Simulation summary

| formula | space group | method | remark | result |
|---|---|---|---|---|
| Li3BS3 | Pnma, #62 | r²SCAN | - | electron Fröhlich coupling constant 2.70; polaron binding energy for electrons 147 meV; polaron mass for electrons 2.8 m₀; Fröhlich α (holes) 2.74; h⁺ polaron binding energy 148 meV; polaronic hole mass 2.8 m₀ |
| I4/m Nb5Te4(110) on Pnnm InS(010) | - | r2SCAN+rVV10 | this method failed a lab check: work of separation | work of separation 0.76 J/m² |